Simulation summary

Formula, Space group, System, Theory, Remark, Result
MgZnSn2As4, I-4, electrons, HSE06 with spin–orbit coupling, -, Seebeck coefficient at 600 K (doping 1e+18 per cm³) -257 μV/K; Seebeck coefficient at 600 K (doping 1e+19 per cm³) -109 μV/K; Seebeck coefficient at 600 K (doping 1e+20 per cm³) -89 μV/K
chalcopyrite LiInTe2, -, holes, r2SCAN with spin–orbit coupling, -, Seebeck coefficient at 600 K (doping 1e+18 per cm³) 594 μV/K; Seebeck coefficient at 600 K (doping 1e+19 per cm³) 397 μV/K; Seebeck coefficient at 600 K (doping 1e+20 per cm³) 213 μV/K; Seebeck coefficient at 600 K (doping 1e+21 per cm³) 78 μV/K
Y2Hf2O5S2, I4/mmm, holes, r2SCAN with spin–orbit coupling, -, Seebeck coefficient at 600 K (doping 1e+18 per cm³) 614 μV/K; Seebeck coefficient at 600 K (doping 1e+19 per cm³) 417 μV/K; Seebeck coefficient at 600 K (doping 1e+20 per cm³) 226 μV/K; Seebeck coefficient at 600 K (doping 1e+21 per cm³) 62 μV/K
CuMg2InS4, I-42m, holes, HSE06 with spin–orbit coupling, -, Seebeck coefficient at 600 K (doping 1e+18 per cm³) 771 μV/K; Seebeck coefficient at 600 K (doping 1e+19 per cm³) 572 μV/K; Seebeck coefficient at 600 K (doping 1e+20 per cm³) 376 μV/K; Seebeck coefficient at 600 K (doping 1e+21 per cm³) 188 μV/K
Heusler LiAg2In, -, electrons, r2SCAN with spin–orbit coupling, "The undoped crystal's own electrons and holes change the coefficient by 10 μV/K or more up to 10²¹ per cm³ at 300 K, up to 10²¹ at 600 K and up to 10²¹ at 900 K, and the second set's often at heavier doping and lower temperature too. Those values, of which some even have their sign reversed, hang on the overlap, and on giving electrons and holes the same relaxation time. r2SCAN can close a real gap", Seebeck coefficient at 600 K (doping 1e+18 per cm³) 0 μV/K; Seebeck coefficient at 600 K (doping 1e+19 per cm³) 0 μV/K; Seebeck coefficient at 600 K (doping 1e+20 per cm³) 0 μV/K; Seebeck coefficient at 600 K (doping 1e+21 per cm³) 1 μV/K
Ca6GeO8, Fm-3m, electrons, r2SCAN with spin–orbit coupling, -, Seebeck coefficient at 600 K (doping 1e+18 per cm³) -474 μV/K; Seebeck coefficient at 600 K (doping 1e+19 per cm³) -279 μV/K; Seebeck coefficient at 600 K (doping 1e+20 per cm³) -110 μV/K
C6H2KN3O7, P2_1/m, holes, r2SCAN with spin–orbit coupling, -, Seebeck coefficient at 600 K (doping 1e+18 per cm³) 726 μV/K; Seebeck coefficient at 600 K (doping 1e+19 per cm³) 528 μV/K; Seebeck coefficient at 600 K (doping 1e+20 per cm³) 330 μV/K; Seebeck coefficient at 600 K (doping 1e+21 per cm³) 132 μV/K
Tl3VS4, I-43m, electrons, HSE06 with spin–orbit coupling, -, Seebeck coefficient at 600 K (doping 1e+18 per cm³) -726 μV/K; Seebeck coefficient at 600 K (doping 1e+19 per cm³) -528 μV/K; Seebeck coefficient at 600 K (doping 1e+20 per cm³) -340 μV/K; Seebeck coefficient at 600 K (doping 1e+21 per cm³) -178 μV/K
Al11O15N, P1, electrons, HSE06 with spin–orbit coupling, -, Seebeck coefficient at 600 K (doping 1e+18 per cm³) -462 μV/K; Seebeck coefficient at 600 K (doping 1e+19 per cm³) -267 μV/K; Seebeck coefficient at 600 K (doping 1e+20 per cm³) -102 μV/K
Th2N2Te, I4/mmm, holes, r2SCAN with spin–orbit coupling, -, Seebeck coefficient at 600 K (doping 1e+18 per cm³) 512 μV/K; Seebeck coefficient at 600 K (doping 1e+19 per cm³) 319 μV/K; Seebeck coefficient at 600 K (doping 1e+20 per cm³) 164 μV/K; Seebeck coefficient at 600 K (doping 1e+21 per cm³) 76 μV/K
LaMgAuP2, P3m1, holes, r2SCAN with spin–orbit coupling, "The undoped crystal's own electrons and holes change the coefficient by 10 μV/K or more up to 10¹⁸ per cm³ at 600 K and up to 10¹⁹ at 900 K, and the second set's often at heavier doping and lower temperature too. Those values hang on the gap, and on giving electrons and holes the same relaxation time. r2SCAN usually makes a gap too narrow. HSE06 gives these bands a gap of 0.81 eV", Seebeck coefficient at 600 K (doping 1e+18 per cm³) 439 μV/K; Seebeck coefficient at 600 K (doping 1e+19 per cm³) 348 μV/K; Seebeck coefficient at 600 K (doping 1e+20 per cm³) 171 μV/K; Seebeck coefficient at 600 K (doping 1e+21 per cm³) 53 μV/K
ilmenite-type CaSnO3, -, holes, r2SCAN with spin–orbit coupling, -, Seebeck coefficient at 600 K (doping 1e+18 per cm³) 879 μV/K; Seebeck coefficient at 600 K (doping 1e+19 per cm³) 681 μV/K; Seebeck coefficient at 600 K (doping 1e+20 per cm³) 482 μV/K; Seebeck coefficient at 600 K (doping 1e+21 per cm³) 284 μV/K
Na2SiO2(OH)2·4H2O, P-1, holes, r2SCAN with spin–orbit coupling, "The holes are so heavy that they may hop rather than move in bands, which the calculation assumes", Seebeck coefficient at 600 K (doping 1e+18 per cm³) 822 μV/K; Seebeck coefficient at 600 K (doping 1e+19 per cm³) 624 μV/K; Seebeck coefficient at 600 K (doping 1e+20 per cm³) 425 μV/K; Seebeck coefficient at 600 K (doping 1e+21 per cm³) 225 μV/K
Cs2LiVO4, Cmc2_1, electrons, r2SCAN with spin–orbit coupling, "The electrons are so heavy that they may hop rather than move in bands, which the calculation assumes", Seebeck coefficient at 600 K (doping 1e+18 per cm³) -803 μV/K; Seebeck coefficient at 600 K (doping 1e+19 per cm³) -605 μV/K; Seebeck coefficient at 600 K (doping 1e+20 per cm³) -406 μV/K; Seebeck coefficient at 600 K (doping 1e+21 per cm³) -207 μV/K
antifluorite Na2O, -, electrons, HSE06 with spin–orbit coupling, -, Seebeck coefficient at 600 K (doping 1e+18 per cm³) -458 μV/K; Seebeck coefficient at 600 K (doping 1e+19 per cm³) -264 μV/K; Seebeck coefficient at 600 K (doping 1e+20 per cm³) -100 μV/K
NaB3H8, Pmn21, electrons, r2SCAN with spin–orbit coupling, -, Seebeck coefficient at 600 K (doping 1e+18 per cm³) -699 μV/K; Seebeck coefficient at 600 K (doping 1e+19 per cm³) -501 μV/K; Seebeck coefficient at 600 K (doping 1e+20 per cm³) -303 μV/K; Seebeck coefficient at 600 K (doping 1e+21 per cm³) -118 μV/K